Computed values

When Al2GaP2Sb (I-4m2) is calculated with r2SCAN, the cell volume is 277.9 Å³ and the number of formula units Z is 2.

When WPtSe4 (P2/m) is calculated with vdW-DF-cx, the cell volume is 129.6 Å³, the number of atoms in the cell is 6 and the volume per atom is 21.60 Å³.